Computed values

| Crystal | Space group | Case | Method | Remark | Result |
|---|---|---|---|---|---|
| GeO4Pt | C2/m | p-type conduction | HSE06 + SOC | - | Seebeck coefficient (1e+18 cm⁻³ doping, 600 K) 803 uV/K; Seebeck coefficient (1e+19 cm⁻³ doping, 600 K) 605 uV/K; Seebeck coefficient (1e+20 cm⁻³ doping, 600 K) 408 uV/K; Seebeck coefficient (1e+21 cm⁻³ doping, 600 K) 217 uV/K |
| Al3GaTi2 | Cmmm | - | r2SCAN meta-GGA | - | CIE L* 79; a* value -3; b* 8; CIE 1976 a,b chroma 8 |
| molybdenite (molybdenum disulfide) | P6_3/mmc | O-for-S substitution neighboring a P-for-S substitution (O_S–P_S) | HSE06 hybrid DFT | - | magnetic moment (q = 0) 1 Bohr magnetons; magnetic moment (q = -1) 0 Bohr magnetons |
| silver fluoride | P-6m2 | - | r2SCAN meta-GGA | - | Ag–F nearest-neighbor distance 2.46 Å |
| strontium tellurate(010) | P2/c | 6.0 Å slab | HSE06 hybrid DFT | - | calculated band-gap energy 3.94 eV |
| Cl2IRbSn | P2_1/m | - | r²SCAN+rVV10 | - | calculated minimum direct band gap 2.37 eV; calculated band-gap energy (incl. SOC) 2.26 eV |
| IrTe2 | Pa-3 | (100) surface, sites: 2 | RPA, on RPBE's structures | - | adsorption energy of CO in the random phase approximation -1.08 eV |
| amorphous Al55Si40B5 oxide | - | - | r²SCAN+rVV10 | a learned potential made the glass | k_min(300 K) in the Cahill-Pohl model 1.2 W/mK; glass-limit thermal conductivity from Cahill's formula for T ≫ ΘD 1.5 W/mK; P-wave velocity VP 6.45 km s⁻¹; transverse speed of sound 3.83 km s⁻¹ |
| BiSb3Se6 | P21/m | - | r²SCAN+rVV10 | - | Sb–Se nearest-neighbor distance 2.59 Å; Bi–Se nearest-neighbor distance 2.82 Å |
| C2O6RbSm | C2/c | - | r2SCAN meta-GGA | - | highest polar longitudinal optical phonon frequency 1625 cm⁻¹ |
| C14H14ClN3O2 | P2_1 | - | r²SCAN+rVV10 | - | density of states effective mass for electrons 5.0 m₀; conduction band effective density of states Nc at room temperature 2.8e+20 cm⁻³; energy distance from the lowest conduction band to the next 0.00 eV; hole effective mass 25 m₀; hole density-of-states effective mass 14 m₀; NV (300 K) 1.3e+21 cm⁻³ |
| CsH5Rb4 | R-3m | - | r²SCAN+D4 | doubtful | directional harmonic mean hole mass ⟨1/mh*⟩⁻¹ 0.885 m₀ |
| FIrS | R3m | - | r²SCAN+rVV10 | - | average vibrational frequency of the iridium atoms 154 cm⁻¹; average vibrational frequency of the sulfur atoms 384 cm⁻¹; average vibrational frequency of the fluorine atoms 258 cm⁻¹ |
| BaBi2O7Sc2 | R32 | - | HSE06 hybrid DFT | - | ΔEf -2.43 eV atom⁻¹ |
| Fe6Pd12Rh | R-3 | - | r2SCAN meta-GGA | - | mean Bader charge on iron atoms 0.67 e; mean Bader charge on rhodium atoms 0.03 e; mean Bader charge on palladium atoms -0.34 e |
| KO12P3Sn4 | R3c | - | r2SCAN meta-GGA | - | cv at 298 K 0.440 J g⁻¹ K⁻¹ |